Task: estimate the r2SCAN result for NdPdTl [P-62m].
Answer: plasma frequency 3.33 eV, rms Fermi velocity 3.77 ×10⁵ m/s, resistivity times mean free path 19.4 ×10⁻¹⁶ Ω m², lowest plasma frequency 2.84 eV, highest plasma frequency 4.14 eV and resistivity times mean free path along best axis 11.9 ×10⁻¹⁶ Ω m²

Task: estimate the r2SCAN result for YMg16Al12 [R3m].
Answer: plasma frequency 3.65 eV, rms Fermi velocity 5.99 ×10⁵ m/s, resistivity times mean free path 24.3 ×10⁻¹⁶ Ω m², lowest plasma frequency 3.61 eV, highest plasma frequency 3.74 eV and resistivity times mean free path along best axis 23.8 ×10⁻¹⁶ Ω m²

Task: estimate the r2SCAN result for NiIrSn4 [P4/mmm].
Answer: plasma frequency 5.05 eV, rms Fermi velocity 8.48 ×10⁵ m/s, resistivity times mean free path 17.6 ×10⁻¹⁶ Ω m², lowest plasma frequency 4.63 eV, highest plasma frequency 5.25 eV and resistivity times mean free path along best axis 16.1 ×10⁻¹⁶ Ω m²

Task: estimate the r2SCAN result for β-NiZn [Pm-3m].
Answer: plasma frequency 6.49 eV, rms Fermi velocity 7.16 ×10⁵ m/s, resistivity times mean free path 9.02 ×10⁻¹⁶ Ω m² and spin polarisation of current 39 %

Task: estimate the r2SCAN result for Mo3P2 [Pnma].
Answer: plasma frequency 2.85 eV, rms Fermi velocity 2.83 ×10⁵ m/s, resistivity times mean free path 18.4 ×10⁻¹⁶ Ω m², lowest plasma frequency 2.15 eV, highest plasma frequency 3.65 eV and resistivity times mean free path along best axis 12.3 ×10⁻¹⁶ Ω m²

Q: What does r2SCAN+U+rVV10 give for Rb2CrSnBr6 [I4/mmm]?
A: The plasma frequency is 1.44 eV, the rms Fermi velocity is 4.23 ×10⁵ m/s, the resistivity times mean free path is 110 ×10⁻¹⁶ Ω m², the lowest plasma frequency is 1.42 eV, the highest plasma frequency is 1.46 eV and the resistivity times mean free path along best axis is 84.9 ×10⁻¹⁶ Ω m².

Task: estimate the r2SCAN result for LaMn2Si3 [Cmcm].
Answer: plasma frequency 1.90 eV, rms Fermi velocity 2.58 ×10⁵ m/s, resistivity times mean free path 38.5 ×10⁻¹⁶ Ω m², lowest plasma frequency 1.47 eV, highest plasma frequency 2.13 eV and resistivity times mean free path along best axis 29.8 ×10⁻¹⁶ Ω m²

Q: What does r2SCAN give for CoNi12Ga3 [P4/mmm]?
A: The plasma frequency is 3.78 eV, the rms Fermi velocity is 3.31 ×10⁵ m/s, the resistivity times mean free path is 13.6 ×10⁻¹⁶ Ω m², the lowest plasma frequency is 3.08 eV, the highest plasma frequency is 4.08 eV and the resistivity times mean free path along best axis is 11.6 ×10⁻¹⁶ Ω m².